According to HSE06, orthorhombic SrCu3S4 (Cmmm) has a unit cell volume (Z = 2) of 358.0 Å³.
At the r2SCAN+rVV10 level, monoclinic La2SnTe (C2/c) shows a unit cell volume of 1116 Å³, a number of atoms in the cell of 32 and a volume per atom of 34.89 Å³.
According to SevenNet-0 (machine-learned potential), orthorhombic Nb2VRu3Si3 (Amm2) has a unit cell volume (Z = 2) of 263.9 Å³.
At the r2SCAN+rVV10 level, monoclinic Ba3Sr2CaTe6 (C2/m) shows a unit cell volume (Z = 2) of 939.4 Å³ and a volume per atom of 39.14 Å³.
According to r²SCAN, cubic RhTe (rhodium monotelluride) (F-43m) has a unit cell volume (8 atoms) of 201.3 Å³.
At the r²SCAN level, cubic TlSe (thallium monoselenide) (Fm-3m) shows a unit cell volume (Z = 4) of 217.6 Å³.
At the PET-OMat-S (machine-learned potential) level, orthorhombic Li2FeO3 (Cmc21) shows a unit cell volume of 267.3 Å³ and a number of formula units Z of 4.
At the r²SCAN level, monoclinic NaEuBO3 (C2/m) shows a unit cell volume (24 atoms) of 289.7 Å³.
According to rev-vdW-DF2, Ti2Sn (P63/mmc) has a unit cell volume of 108.0 Å³, a number of atoms in the cell of 6 and a volume per atom of 18.00 Å³.
At the OFR2 level, tetragonal TiNi2Si2 (I4/mmm) shows a unit cell volume of 126.5 Å³, a number of atoms in the cell of 10 and a volume per atom of 12.65 Å³.
At the r²SCAN level, tetragonal SmCuSb2 (P4/nmm) shows a unit cell volume (8 atoms) of 188.5 Å³.
At the r²SCAN level, trigonal RbLiSeF6 (P312) shows a unit cell volume of 149.0 Å³ and a number of formula units Z of 1.
At the MACE-MPA-0 (machine-learned potential) level, Zr4TiO5 (C2/m) shows a unit cell volume of 266.9 Å³, a number of formula units Z of 2 and a volume per atom of 13.34 Å³.
At the r²SCAN level, Li2MoO4 (R-3) shows a unit cell volume (hexagonal axes, 126 atoms) of 1691 Å³ and a volume per atom of 13.42 Å³.
At the PBE0 level, monoclinic Cd2Zn2Se3Te (C2) shows a unit cell volume (16 atoms) of 436.1 Å³.
According to r²SCAN, monoclinic Zr36Au16C18PS (Pm) has a unit cell volume (72 atoms) of 1216 Å³.
According to r2SCAN-L, double perovskite barium indium tantalate has a unit cell volume (40 atoms) of 576.5 Å³ and a volume per atom of 14.41 Å³.
According to r2SCANh, NiO (R-3m) has a unit cell volume (hexagonal axes) of 54.06 Å³ and a number of formula units Z of 3.
According to HISS, rhombohedral Ti2GeN (R-3m) has a unit cell volume (hexagonal axes) of 151.8 Å³, a number of atoms in the cell of 12 and a volume per atom of 12.65 Å³.
At the PBEsol level, monoclinic SrPt2SnAs (P21/m) shows a unit cell volume (10 atoms) of 209.9 Å³.
According to HSE06, MoCoGaC (P-6m2) has a unit cell volume of 92.90 Å³, a number of atoms in the cell of 8 and a volume per atom of 11.61 Å³.
At the r2SCAN+rVV10 level, trigonal Th2AsON (P3m1) shows a unit cell volume of 98.85 Å³ and a number of atoms in the cell of 5.
According to r2SCAN+U, cubic Ge3MoO6 (Ia-3) has a unit cell volume (160 atoms) of 2062 Å³.
According to r²SCAN, cubic Sc2TcH6 (Fm-3m) has a unit cell volume of 302.8 Å³ and a number of formula units Z of 4.
According to PBE, monoclinic Ba2LaTaO6 (C2/m) has a unit cell volume of 331.1 Å³ and a number of atoms in the cell of 20.
According to SevenNet-l3i5 (machine-learned potential), Sn3Ge3N8 (R3) has a unit cell volume (hexagonal axes) of 573.2 Å³ and a number of formula units Z of 3.
According to SevenNet-l3i5 (machine-learned potential), Ir3Al (I4/mcm) has a unit cell volume (16 atoms) of 227.2 Å³.
According to SG4, tetragonal Zr4NbGa3 (I4/mmm) has a unit cell volume of 297.9 Å³, a number of formula units Z of 2 and a volume per atom of 18.62 Å³.
At the HSE06 level, cubic Sr3SbBr3 (Pm-3m) shows a unit cell volume of 267.2 Å³, a number of formula units Z of 1 and a volume per atom of 38.17 Å³.
According to HSE06+D3, monoclinic Hg5S3 (C2) has a unit cell volume (Z = 2) of 381.9 Å³.
At the r²SCAN level, Rb2HfGe3O9 (P63/m) shows a unit cell volume (30 atoms) of 476.7 Å³.
At the r²SCAN level, tetragonal Ni8Sn (I4/mmm) shows a unit cell volume (Z = 2) of 206.0 Å³.